{"formula": "3C-SiC", "sg": "F-43m", "case": "+1% uniaxial strain along [110]", "xc": "DFT-PBEsol", "lowest zone-center optical phonon frequency (negative if imaginary) [1/cm]": 776.8}